First-principles data

Q: What does rVV10 give for C14H24Si2 in C2/m?
A: The unit cell volume is 762.0 Å³, the number of atoms in the cell is 80 and the volume per atom is 9.524 Å³.

Q: What does r2SCAN+rVV10 give for InNaS2 in R-3m?
A: The cell volume V (hexagonal axes, Z = 3) is 247.0 Å³.